First-principles data

We ran r2SCAN on La2NiRh3Si4 (P-4m2, No. 115) and found that its main component V_zz of the EFG tensor at La is 6.36 ×10²¹ V/m², its La quadrupolar asymmetry parameter η_Q is 0.22, its La NQCC (absolute value) is 31.7 MHz, its highest ν_NQR(La) is 6.75 MHz, its main component V_zz of the EFG tensor at Ni is -2.33 ×10²¹ V/m² and its Ni quadrupolar asymmetry parameter η_Q is 0.00.
We ran r2SCAN+U on Bi2CoO6Ti (Pm, No. 6) and found that its main component V_zz of the EFG tensor at Co is -8.32 ×10²¹ V/m², its Co quadrupolar asymmetry parameter η_Q is 0.28, its Co NQCC (absolute value) is 84.5 MHz, its highest ν_NQR(Co) is 18.0 MHz, its main component V_zz of the EFG tensor at Ti is -1.12 ×10²¹ V/m² and its Ti quadrupolar asymmetry parameter η_Q is 0.98.
We ran r2SCAN on AuBa2RhSr6 (Fm-3m, No. 225) and found that its main component V_zz of the EFG tensor at Au is 0.00 ×10²¹ V/m².
We ran r2SCAN on Cu2Si2Ti (I4/mmm, No. 139) and found that its main component V_zz of the EFG tensor at Ti is 1.92 ×10²¹ V/m², its Ti quadrupolar asymmetry parameter η_Q is 0.00, its Ti NQCC (absolute value) is 11.5 MHz, its highest ν_NQR(Ti) is 2.46 MHz, its main component V_zz of the EFG tensor at Cu is 0.74 ×10²¹ V/m² and its Cu quadrupolar asymmetry parameter η_Q is 0.00.